Computed values

Formula, Space group, Theory, CIE 1976 lightness, Redness (a*), b* coordinate in CIELAB colour space, C*ab
Zn9Pd2Y3, Immm, DFT-r2SCAN, 83, 4, 7, 8
Al8Fe4U, I4/mmm, DFT-r2SCAN, 78, 2, 3, 4